Formula; Space group; System; Theory; Result
rhombohedral Rb₃K₂AuBi₂; R3̄m, rhombohedral; -; r2SCAN+rVV10; "rms thermal displacement of Rb atoms parallel to c at 298 K 0.209 Å; rms vibrational amplitude of rubidium in a direction perpendicular to c at 298 K 0.185 Å; rms thermal displacement of K atoms parallel to c at 298 K 0.198 Å; rms vibrational amplitude of potassium in a direction perpendicular to c at 298 K 0.173 Å; rms thermal displacement of Au atoms parallel to c at 298 K 0.150 Å; rms vibrational amplitude of gold in a direction perpendicular to c at 298 K 0.162 Å"
orthorhombic La₃Al₂; Immm, orthorhombic; keeping the La₃In₂ lattice; r²SCAN; minimum optical phonon frequency ω_min at the Γ point (imaginary modes negative) -35.98 cm⁻¹